Calculated properties

At the HSE06+SOC level, holes in the valence band of δ-tungsten trioxide shows a thermoelectric power (TEP) at 600 K with doping of 1e+18 per cubic centimetre of 813 μV/K, a thermoelectric power (TEP) at 600 K with doping of 1e+19 per cubic centimetre of 614 μV/K, a thermoelectric power (TEP) at 600 K with doping of 1e+20 per cubic centimetre of 417 μV/K and a thermoelectric power (TEP) at 600 K with doping of 1e+21 per cubic centimetre of 225 μV/K.
At the r²SCAN level, Sc2CoSn2 (I41/amd) shows a mean Bader charge on scandium atoms of 1.39 e, a mean Bader charge on cobalt atoms of -0.97 e and a mean Bader charge on tin atoms of -0.91 e.
According to r²SCAN+rVV10, gold(III) phosphate (AuPO$_{4}$) (C2/c) has a formation energy per atom of -1.5 eV/atom.
According to GGA-PBEsol, the $\mathrm{Pt_{Ru}}$ defect in Ru$_{2}$AlSi (P4/mmm) (1 out of 16) (remark: doubtful) has a density of states N(E) averaged over approximately E$_{F}$ ± 0.4 eV of 0.325 states/eV per atom.
At the HSE level, Ni$_{2}$Ag$_{2}$Sn$_{3}$ (Amm2) (remark: doubtful: it includes the strain energy of another functional's geometry) shows a formation energy per atom of 0.1 eV/atom.
At the r²SCAN+SOC level, Cu$_{2}$MgRh$_{4}$S$_{8}$ (R$\bar{3}$m) (remark: The undoped crystal's own electrons and holes change the coefficient by 10 μV/K or more up to 10¹⁸ per cm³ at 300 K, up to 10²⁰ at 600 K and up to 10²¹ at 900 K, and the second set's often at heavier doping and lower temperature too. Those values, of which some even have their sign reversed, hang on the gap, and on giving electrons and holes the same relaxation time. r2SCAN usually makes a gap too narrow. HSE06 gives these bands a gap of 0.98 eV) shows an electrical conductivity per relaxation time σ/τ of the undoped material at room temperature of 0.010 ×10¹⁸ per Ω m s, an electrical conductivity per relaxation time σ/τ of the undoped material at 600 K of 0.70 ×10¹⁸ per Ω m s and an electrical conductivity per relaxation time σ/τ of the undoped material at 900 K of 3.3 ×10¹⁸ per Ω m s.
At the r²SCAN level, FePd$_{2}$Te$_{2}$ (Ibam) shows a mean Bader charge on iron atoms of 0.47 e, a mean Bader charge on palladium atoms of -0.19 e and a mean Bader charge on tellurium atoms of -0.05 e.
At the GGA-PBEsol level, Cd$_{3}$WN$_{4}$ (I$\bar{4}$2m) shows a lowest zone-center optical phonon frequency (negative if imaginary) of 85.45 cm-1.
At the DD-RSH-CAM with spin-orbit coupling level, ZrSnO4 (Cmmm) shows a theoretical DD-RSH-CAM E$_{g}$(min. direct) − E$_{g}$(fundamental) of 0.00 eV.
According to r²SCAN, BaTa(PO$_{4}$)$_{2}$ (C2/m) has a bulk modulus K of 66 GPa.
At the r²SCAN level, Tm$_{2}$Rh$_{3}$Ge$_{5}$ (C2/c) shows a mean atomic volume of 17 Å³/atom.
At the the learned potential PET-OMATPES, at its own relaxed structure and not DFT's level, MnZnGe (P63/mmc) shows a MLIP-relaxed volume of 15.31 Å³/atom, a formation energy from a machine learning potential at its own optimized geometries of 0.006 eV/atom and a ML-potential decomposition energy (negative if stable, all structures relaxed with the same potential) of 175 meV atom⁻¹.
At the HSE12 level, BaMg$_{4}$La (F$\bar{4}$3m) shows a density of states N(E) averaged over approximately E$_{F}$ ± 0.2 eV of 0.658 states/eV per atom.
According to r²SCAN and r²SCAN+rVV10, LiBrO4·3H2O (P63mc) has an ε(0) of 5.
According to r²SCAN+rVV10, KBeInCl$_{4}$ (P2$_{1}$/m) has a modulus of rigidity (G) of 7.8 GPa, an elastic modulus (E) of 20.5 GPa, a lateral contraction ratio ν of 0.31, a theoretical density of 2.84 g/cm^3, a bulk modulus (K) of 17.3 GPa and an elastic anisotropy index Aᵁ of 1.8.
According to r²SCAN+rVV10, CoSn$_{3}$Te (P2$_{1}$) has a total spin magnetization with SOC of 0.11 μB per formula unit.
At the r²SCAN level, Rh$_{3}$Ge$_{2}$ (P$\bar{3}$m1) shows a theoretical bandgap energy of 0.0 eV.
According to r²SCAN, La$_{2}$CuZnAl$_{6}$ (P4mm) has a bulk modulus K of 82 GPa.
At the r²SCAN with HSE06 band edges level, Ge vacancy in BaGe4O9 (P321) (site 6g at 0.15 0.66 0.59) (remark: The perfect crystal gains by a distortion that a defect or a carrier set off in another calculation, so it is probably unstable at 0 K, and these numbers are for the undistorted form) shows a number of unpaired spins in charge state +3 of 1, a number of unpaired spins in charge state +2 of 0.00, a number of unpaired spins in charge state +1 of 1, a number of unpaired spins in charge state 0 of 0.00 and a number of unpaired spins in charge state -1 of 1.
According to r²SCAN+rVV10, CsEuS2 (P63/mmc) has a R(450 nm) of 16 %, a R(550 nm) of 14 %, a R(633 nm) of 14 % and a R(650 nm) of 14 %.
According to HSE, YCuS$_{2}$ (P2$_{1}$2$_{1}$2$_{1}$) has a high-frequency dielectric constant ε$_{∞}$ of 6.81, a refractive index n of 2.61, a Δn of 0.146, a below-gap reflectance of 0.199 and a clamped-ion polarisability of 12.6 Å³ per formula unit.
According to r²SCAN+U+rVV10, FeSCl$_{7}$ (P2$_{1}$/c) has a m$_{h}$* along b of 15 mₑ, a hole mass along an axis tilted 8° from [10$\bar{1}$] of 16 mₑ and a hole effective mass at 30° from the a* axis of 50 mₑ.
According to r²SCAN+rVV10, La$_{3}$P$_{2}$Te (Immm) has a plasma frequency of 3.46 eV, a √⟨v_F²⟩ of 6.52 ×10⁵ m/s, a ρλ of 27.3 ×10⁻¹⁶ Ω m², an ω$_{p}$,min of 3.21 eV, a maximum Drude plasma frequency of 3.64 eV and a resistivity × MFP along the best axis of 25.4 ×10⁻¹⁶ Ω m².
According to r²SCAN, Ca$_{2}$CuRuO$_{6}$ (P2$_{1}$/c) has a CBM effective mass of 3.20 mₑ.
According to r²SCAN+rVV10, C$_{7}$H$_{9}$CuMo$_{3}$N$_{5}$O$_{10}$ (P2$_{1}$/m) has a formation energy per atom of -0.8 eV/atom.
According to r²SCAN+rVV10, C$_{6}$H$_{15}$AgF$_{6}$N$_{3}$P (P$\bar{1}$) has a formation energy per atom of -0.8 eV/atom.
At the r²SCAN level, BaMnN$_{2}$ (Cmce) shows a mean Bader charge on barium atoms of 1.44 e, a mean Bader charge on manganese atoms of 1.40 e and a mean Bader charge on nitrogen atoms of -1.42 e.
According to r²SCAN, the (10$\bar{2}$) face of monoclinic lanthanum tantalate has a γ$_{surf}$ of 1.0 J/m^2.
According to HSE, the (111) face of AlMo$_{4}$S$_{8}$ (F$\bar{4}$3m) (terminated by Al over S, from the bulk band edges) has a surface electron affinity of 5.5 eV.
At the r²SCAN level, La3Ni7Si4 (C2/m) shows a bare intraband plasma frequency ħω_p of 2.69 eV, an unscreened plasma energy (minimum over polarisation directions) of 2.20 eV, a lowest plasmon energy of 14.38 eV, a Q$_{LSP}$ (−ε′/ε″) at 633 nm of 0.20, an opaque-surface solar absorptance α$_{sol}$ of 43 % and a visible transmittance T$_{vis}$ at a film thickness of 10 nm of 28 %.
According to r²SCAN, Mg$_{8}$Au$_{2}$Ge (Immm) has a worst-axis ρ$_{0λ}$ of 21.1 ×10⁻¹⁶ Ω m².
At the TM level, the $\mathrm{Ga_{Al}}$ defect (site 2 of 2) in Sr$_{3}$LaTaAl$_{3}$O$_{12}$ (Amm2) (1 out of 6) shows a density of states N(E) averaged over approximately E$_{F}$ ± 0.4 eV of 0.432 states/eV per atom.